Simulation summary

Task: estimate the r2SCAN+rVV10 result for the Ag(001)–Nb₂O₅(100) interface (remark: this method failed a lab check: a work of adhesion's change between two substrates).
Answer: work of separation 0.78 J/m², work of adhesion (at most twice the metal's surface energy) 0.78 J/m² and contact angle 114 degrees

Q: What does r2SCAN+rVV10 give for R-3m Bi4Se3(0001) on I-42d CaGeN2(110) (remark: this method failed a lab check: work of separation)?
A: The work of separation is 0.467 J/m².

Q: What does r2SCAN+rVV10 give for Pm3̄m LaAlO₃(110) grown on R3̄ Y₆WO₁₂(101̄1)?
A: The work of separation is 1.62 J/m², the shortest distance across is 1.76 Å and the interface dipole is 0.92 eV.

Task: estimate the r2SCAN+rVV10 result for F-43m InP(110) on P42/mmc PtS(101).
Answer: work of separation 1.29 J/m², shortest distance across 2.18 Å and interface dipole -0.518 eV

Task: estimate the r2SCAN+rVV10 result for Cmcm HfGe₂(001) grown on Pnna BiNbO₄(010) (remark: this method failed a lab check: work of separation).
Answer: work of separation 0.834 J/m²

Q: What does r2SCAN+rVV10 give for I4/mmm BaO₂(001) grown on P4/nmm PbBrF(001)?
A: The work of separation is 0.282 J/m², the shortest distance across is 3.04 Å and the interface dipole is -0.127 eV.

Q: What does r2SCAN+rVV10 give for R3m BaTiO₃(112̄0) grown on Pnma SrY₂O₄(001)?
A: The work of separation is 1.47 J/m², the shortest distance across is 1.93 Å and the interface dipole is 0.25 eV.

Q: What does r2SCAN+rVV10 give for Fm3̄m K₂PdCl₆(110) grown on Fd3̄m Ge(110), fit 2?
A: The work of separation is 1.28 J/m², the shortest distance across is 2.25 Å and the interface dipole is 1.36 eV.

Q: What does r2SCAN+rVV10 give for P63/mmc Zr(10-10) on P212121 ZnO2H2(101) (remark: this method failed a lab check: work of separation)?
A: The work of separation is 2.83 J/m².

Task: estimate the r2SCAN+rVV10 result for P4₂/mnm RuO₂(101) grown on P6₃/mmc Ru(101̄0), fit 2.
Answer: work of separation 3.47 J/m², shortest distance across 2.09 Å and contact potential 0.598 eV

Task: estimate the r2SCAN+rVV10 result for Re(0001) on Ta2C(01−12) (anti-CdI2 structure).
Answer: work of separation 4.29 J/m², work of adhesion (at most twice the metal's surface energy) 4.29 J/m², contact angle 70.3 degrees and spacing 2.00 Å

Q: What does r2SCAN+rVV10 give for I4/mmm ZrAl₃(001) grown on P3̄m1 CaZn₂As₂(101̄1) (remark: this method failed a lab check: work of separation)?
A: The work of separation is 1.46 J/m².

Q: What does r2SCAN+rVV10 give for Fm-3m ScSb(100) on P21/c ZrO2(111) (remark: this method failed a lab check: work of separation)?
A: The work of separation is 0.96 J/m².

Q: What does r2SCAN+rVV10 give for P3̄m1 TiTe₂(0001) grown on Im3̄m V(110)?
A: The work of separation is 1.98 J/m², the shortest distance across is 2.64 Å and the contact potential is 0.0569 eV.

Task: estimate the r2SCAN+rVV10 result for I4̄2d AgGaTe₂(101) grown on Fd3̄m Si(110).
Answer: work of separation 1.32 J/m², shortest distance across 2.40 Å and interface dipole -0.313 eV

Q: What does r2SCAN+rVV10 give for P6₃mc GaN(0001)A grown on Fm3̄m HfO₂(111), fit 2?
A: The work of separation is 2.56 J/m², the shortest distance across is 1.78 Å and the interface dipole is 1.10 eV.

Task: estimate the r2SCAN+rVV10 result for F4̄3m GaN(110) grown on Cmce P(010).
Answer: work of separation 0.82 J/m², shortest distance across 1.82 Å and interface dipole -1.29 eV

Task: estimate the r2SCAN+rVV10 result for P6/mmm MgB₂(101̄1) grown on R3̄m Sb(0001).
Answer: work of separation 0.90 J/m², shortest distance across 2.31 Å and contact potential -0.70 eV

Q: What does r2SCAN+rVV10 give for Pm-3m FeNi3(110) on Fm-3m GeTe(110) (remark: this method failed a lab check: work of separation)?
A: The work of separation is 2.84 J/m².

Q: What does r2SCAN+rVV10 give for Fm-3m CaO(100) on Immm Na2PtO2(001)?
A: The work of separation is 0.601 J/m², the shortest distance across is 2.37 Å and the interface dipole is 0.697 eV.

Task: estimate the r2SCAN+rVV10 result for Fm-3m NaF(100) on R-3m KPrO2(10-14).
Answer: work of separation 0.399 J/m², shortest distance across 2.48 Å and interface dipole -0.0213 eV

Task: estimate the r2SCAN+rVV10 result for P3̄m1 SrZn₂P₂(101̄1) grown on P6₃mc ZnO(101̄0).
Answer: work of separation 1.13 J/m², shortest distance across 2.00 Å and interface dipole -0.743 eV

Task: estimate the r2SCAN+rVV10 result for P6₃/mmc Ru(0001) grown on P6₃/mmc La(0001).
Answer: work of separation 3.70 J/m², shortest distance across 2.51 Å and contact potential 1.66 eV

Task: estimate the r2SCAN+rVV10 result for P3̄m1 ZrSe₂(0001) grown on R3̄m Ba₃V₂O₈(0001).
Answer: work of separation 0.274 J/m², shortest distance across 3.28 Å and interface dipole 0.799 eV